Q: What does DFT (r2SCAN) give for ScTaRh2Sb2 (scandium tantalum rhodium antimonide) (space group #31)?
A: The unit cell volume (Z = 2) is 240.1 Å³.

Task: estimate the DFT (r2SCAN) result for Si4GeC3 (space group #215).
Answer: conventional cell volume (8 atoms) 101.2 Å³ and volume per atom 12.65 Å³

Q: What does B3LYP give for rock-salt calcia?
A: The unit cell volume (Z = 4) is 112.8 Å³.

Q: What does MACE-MPA-0 (machine-learned potential) give for TaTi2N3 (tantalum titanium nitride) (space group #186)?
A: The cell volume V is 144.8 Å³ and the number of atoms in the cell is 12.

Q: What does DFT (r2SCAN) give for RbCdGeAs2 (space group #2)?
A: The cell volume is 562.8 Å³, the number of atoms in the cell is 20 and the volume per atom is 28.14 Å³.

Q: What does r²SCAN+rVV10 give for ZnAl2SnO6 (zinc aluminum tin oxide) (space group #4)?
A: The unit cell volume is 409.6 Å³ and the number of atoms in the cell is 40.

Q: What does DFT (r2SCAN) give for Y2MgAl (space group Fm-3m)?
A: The cell volume is 400.2 Å³, the number of atoms in the cell is 16 and the volume per atom is 25.01 Å³.

Q: What does DFT (r2SCAN) give for the Nb-Mo-Al compound NbMoAl6 (space group #65)?
A: The unit cell volume (Z = 2) is 244.4 Å³.

Q: What does DFT (r2SCAN) give for Cs2MnTe2 (cesium manganese telluride) (space group #72)?
A: The unit-cell volume (Z = 4) is 885.4 Å³.

Q: What does DFT (r2SCAN) give for HoCu2Si2 (holmium copper silicide) (space group #139)?
A: The unit cell volume (10 atoms) is 153.8 Å³.

Q: What does optB86b-vdW give for AgAsSe2 (space group #166)?
A: The cell volume (hexagonal axes) is 256.0 Å³ and the number of formula units Z is 3.

Q: What does rev-vdW-DF2 give for NaMgAs (space group P4/nmm)?
A: The unit cell volume (6 atoms) is 137.7 Å³.